Simulation summary

At the r²SCAN level, Hf5Co2 [#15] shows a conventional cell volume (28 atoms) of 530.9 Å³.
At the r²SCAN+rVV10 level, SnSb2Se3S [#62] shows a unit cell volume of 752.1 Å³ and a number of atoms in the cell of 28.
According to r²SCAN, ordered Cs0.5K1.5S [#115] has a conventional cell volume (6 atoms) of 222.0 Å³ and a volume per atom of 37.00 Å³.
According to MACE-MPA-0 (machine-learned potential), YRu3B2 [P6/mmm] has a unit-cell volume of 80.09 Å³ and a number of atoms in the cell of 6.
According to PBE+D3, ZnSnO3 [#12] has a cell volume V (Z = 4) of 263.5 Å³.
At the r²SCAN level, Hf4SeS [#38] shows a cell volume V of 241.4 Å³ and a number of formula units Z of 2.
According to r²SCAN+rVV10, Ag2CdZn3Ga2S8 [#81] has a unit cell volume of 334.7 Å³ and a number of formula units Z of 1.
According to PBE, HfZr3Se8 [#115] has a cell volume of 290.3 Å³, a number of formula units Z of 1 and a volume per atom of 24.19 Å³.
At the TPSS level, WAg [#65] (remark: doubtful: it relaxed to a cell whose proportions differ from the given one's by over 8%) shows a unit cell volume (4 atoms) of 65.11 Å³ and a volume per atom of 16.28 Å³.
At the LDA level, palmierite-type Sr3P2O8 shows a volume of the unit cell (hexagonal axes) of 472.1 Å³ and a number of formula units Z of 3.
At the MS2 level, Tl6SeI4 [#128] shows a cell volume (Z = 2) of 824.3 Å³.
According to r²SCAN+D3(BJ), rock salt HfN has a volume of the conventional unit cell of 91.86 Å³, a number of formula units Z of 4 and a volume per atom of 11.48 Å³.